First-principles data

Q: What does r²SCAN+rVV10 give for Al2GeBr8 (C2/m, no. 12)?
A: The electrons per atom (filled shells, Al 3p) is 1.6, the electrons per atom (filled shells, Ge 4s) is 2.0, the band centre from the valence band top (filled shells, Ge 4s) is -5.90 eV, the electrons per atom (filled shells, Ge 4p) is 1.6, the electrons per atom (filled shells, Br 4p) is 5.3 and the band centre from the valence band top (filled shells, Br 4p) is -1.94 eV.

Task: estimate the r²SCAN+U+rVV10 result for Tl2VI4Br2 (C2/m).
Answer: electrons per atom (filled shells, Tl 6s) 2.0, band centre from the valence band top (filled shells, Tl 6s) -4.10 eV, electrons per atom (filled shells, Tl 6p) 0.9, electrons per atom (filled shells, V 3d) 3.5, band centre from the valence band top (filled shells, V 3d) -2.28 eV and electrons per atom (filled shells, I 5p) 5.2

Q: What does r²SCAN+U+rVV10 give for TiNbI6 (C2/m, no. 12)?
A: The electrons per atom (filled shells, Ti 3d) is 2.6, the band centre from the valence band top (filled shells, Ti 3d) is -2.57 eV, the electrons per atom (filled shells, Nb 4d) is 4.0, the band centre from the valence band top (filled shells, Nb 4d) is -2.72 eV, the electrons per atom (filled shells, I 5p) is 5.2 and the band centre from the valence band top (filled shells, I 5p) is -3.06 eV.

Q: What does DFT-r2SCAN give for InAlSn (F-43m, no. 216)?
A: The electrons per atom (filled shells, Sn 5s) is 1.5, the band centre from the Fermi level (filled shells, Sn 5s) is -6.96 eV, the electrons per atom (filled shells, Sn 5p) is 2.4 and the band centre from the Fermi level (filled shells, Sn 5p) is -3.30 eV.

Task: estimate the r²SCAN+U result for PbNiMo2O8 (P-3m1, no. 164).
Answer: electrons per atom (filled shells, Pb 6s) 1.9, band centre from the valence band top (filled shells, Pb 6s) -5.41 eV, electrons per atom (filled shells, Pb 6p) 0.7, band centre from the valence band top (filled shells, Pb 6p) -3.33 eV, electrons per atom (filled shells, Ni 3d) 8.1 and band centre from the valence band top (filled shells, Ni 3d) -2.09 eV

Q: What does DFT-r2SCAN give for La8Ir4Au (R-3m)?
A: The electrons per atom (filled shells, La 5d) is 2.0, the band centre from the Fermi level (filled shells, La 5d) is -2.24 eV, the electrons per atom (filled shells, La 4f) is 0.2, the band centre from the Fermi level (filled shells, La 4f) is -2.38 eV, the electrons per atom (filled shells, Ir 5d) is 8.0 and the band centre from the Fermi level (filled shells, Ir 5d) is -2.74 eV.

Q: What does r²SCAN+U+rVV10 give for Tl3FeCl6 (Cmc21, no. 36)?
A: The electrons per atom (filled shells, Tl 6s) is 1.9, the band centre from the valence band top (filled shells, Tl 6s) is -2.90 eV, the electrons per atom (filled shells, Tl 6p) is 0.8, the electrons per atom (filled shells, Fe 3d) is 5.8, the band centre from the valence band top (filled shells, Fe 3d) is -6.24 eV and the electrons per atom (filled shells, Cl 3p) is 5.5.

Task: estimate the r²SCAN+U result for KBaMnO4 (Pnma, no. 62).
Answer: electrons per atom (filled shells, K 3p) 6.0, band centre from the valence band top (filled shells, K 3p) -12.95 eV, electrons per atom (filled shells, Ba 5p) 5.9, band centre from the valence band top (filled shells, Ba 5p) -11.24 eV, electrons per atom (filled shells, Mn 3d) 4.8 and band centre from the valence band top (filled shells, Mn 3d) -4.41 eV

Q: What does r²SCAN+rVV10 give for C13H18N4O2 (P-1)?
A: The electrons per atom (filled shells, C 2p) is 2.8, the band centre from the valence band top (filled shells, C 2p) is -5.28 eV, the electrons per atom (filled shells, H 1s) is 0.7, the band centre from the valence band top (filled shells, H 1s) is -5.49 eV, the electrons per atom (filled shells, O 2p) is 4.5 and the band centre from the valence band top (filled shells, O 2p) is -4.58 eV.

Task: estimate the DFT-r2SCAN result for CsLiThO3 (Cmcm).
Answer: electrons per atom (filled shells, Cs 5p) 5.9, band centre from the valence band top (filled shells, Cs 5p) -7.47 eV, electrons per atom (filled shells, Th 6d) 1.5, band centre from the valence band top (filled shells, Th 6d) -2.20 eV, electrons per atom (filled shells, Th 5f) 0.7 and band centre from the valence band top (filled shells, Th 5f) -1.06 eV

Task: estimate the DFT-r2SCAN result for Sc6GaP2 (Immm, no. 71).
Answer: electrons per atom (filled shells, P 3p) 4.0 and band centre from the Fermi level (filled shells, P 3p) -3.92 eV

Q: What does r²SCAN+U give for Sr3La2Co4FeO15 (P1)?
A: The electrons per atom (filled shells, Fe 3d) is 5.6, the band centre from the Fermi level (filled shells, Fe 3d) is -6.13 eV, the electrons per atom (filled shells, O 2p) is 5.0 and the band centre from the Fermi level (filled shells, O 2p) is -2.86 eV.

Task: estimate the DFT-r2SCAN result for Ag7ZnAl4 (C2/m).
Answer: electrons per atom (filled shells, Ag 4d) 9.8, band centre from the Fermi level (filled shells, Ag 4d) -5.78 eV, electrons per atom (filled shells, Zn 3d) 10, band centre from the Fermi level (filled shells, Zn 3d) -8.07 eV, electrons per atom (filled shells, Al 3p) 2.7 and band centre from the Fermi level (filled shells, Al 3p) -3.89 eV

Q: What does r²SCAN+U+rVV10 give for Fr3CoO3 (P21/m, no. 11)?
A: The electrons per atom (filled shells, Co 3d) is 6.9, the band centre from the valence band top (filled shells, Co 3d) is -4.30 eV, the electrons per atom (filled shells, O 2p) is 5.2 and the band centre from the valence band top (filled shells, O 2p) is -1.89 eV.

Task: estimate the DFT-r2SCAN result for Nb3AsP6O24 (R3, no. 146).
Answer: electrons per atom (filled shells, Nb 4d) 2.5, band centre from the valence band top (filled shells, Nb 4d) -5.71 eV, electrons per atom (filled shells, As 4s) 1.8, band centre from the valence band top (filled shells, As 4s) -7.08 eV, electrons per atom (filled shells, As 4p) 1.4 and band centre from the valence band top (filled shells, As 4p) -6.19 eV

Task: estimate the DFT-r2SCAN result for Co2Ni2Pt3 (C2/m).
Answer: electrons per atom (filled shells, Co 3d) 7.6, band centre from the Fermi level (filled shells, Co 3d) -3.20 eV, electrons per atom (filled shells, Ni 3d) 8.8, band centre from the Fermi level (filled shells, Ni 3d) -2.25 eV, electrons per atom (filled shells, Pt 5d) 9.0 and band centre from the Fermi level (filled shells, Pt 5d) -3.58 eV